Simulation summary

At the DFT (r2SCAN) level, Ti3NbC4 in Pm-3m, cubic (remark: doubtful: it includes the strain energy of another functional's geometry) shows an excess enthalpy over a mechanical mixture of Fm-3m TiC and Fm-3m NbC of -33.43 meV/atom.